Task: estimate the r2SCAN+rVV10 result for non-crystalline Te-Ge-Se-S (27 at.% Ge, 27 at.% Se and 10 at.% S, balance Te) (remark: a learned potential made the glass; this method failed its lab check; its conductivities tend to be low).
Answer: Allen–Feldman κ at 100 K 0.125 W/m·K, Allen–Feldman κ at 150 K 0.130 W/m·K, Allen–Feldman κ at 200 K 0.133 W/m·K, Allen–Feldman κ at 250 K 0.134 W/m·K, Allen–Feldman κ at 400 K 0.136 W/m·K and Allen–Feldman κ at 500 K 0.136 W/m·K